Calculated properties

With PET-OMat-S (machine-learned potential), we obtain for IrCuAl2 (space group Cmme) a volume of the conventional unit cell of 218.0 Å³ and a number of atoms in the cell of 16.
With HSE, we obtain for ZnBe<sub>2</sub>Se<sub>3</sub> (space group Imm2) a volume of the conventional unit cell of 226.7 Å³, a number of formula units Z of 2 and a volume per atom of 18.89 Å³.
With r²SCAN+rVV10, we obtain for Sb<sub>2</sub>Te<sub>2</sub>Se (space group R3m) a volume of the conventional unit cell (hexagonal axes, Z = 3) of 461.6 Å³.
Calculations on ThSbTe (space group P4/nmm) with r²SCAN+rVV10 yield a volume of the conventional unit cell (Z = 2) of 178.9 Å³.
With GGA-PBEsol, we obtain for IrCo7 (space group P-6m2) a volume of the conventional unit cell of 88.55 Å³, a number of formula units Z of 1 and a volume per atom of 11.07 Å³.
Calculations on Ba<sub>4</sub>Ge<sub>3</sub>S<sub>9</sub>Cl<sub>2</sub> (space group P6<sub>3</sub>) with rev-vdW-DF2 yield a volume of the conventional unit cell of 1000 Å³ and a number of atoms in the cell of 36.
With GGA-PBE, we obtain for tetragonal BaCu<sub>2</sub>S<sub>2</sub> a volume of the conventional unit cell (Z = 2) of 193.5 Å³.
With GGA-PBEsol, we obtain for Pb<sub>2</sub>O<sub>3</sub> (space group R-3) a volume of the conventional unit cell (hexagonal axes, Z = 6) of 501.7 Å³.
With r²SCAN, we obtain for SrSc2Pd3 (space group P4/mmm) a volume of the conventional unit cell (Z = 1) of 121.1 Å³.
Calculations on TmPt<sub>2</sub> (space group Fd-3m) with revPBE+D3 yield a volume of the conventional unit cell of 427.2 Å³ and a number of atoms in the cell of 24.
With r²SCAN, we obtain for Zr<sub>5</sub>Co<sub>3</sub>Cu (space group I4mm) a volume of the conventional unit cell of 314.3 Å³, a number of formula units Z of 2 and a volume per atom of 17.46 Å³.
Calculations on Sn<sub>2</sub>SbAuTe<sub>5</sub> (space group P3m1) with SevenNet-l3i5 (machine-learned potential) yield a volume of the conventional unit cell (9 atoms) of 278.8 Å³ and a volume per atom of 30.97 Å³.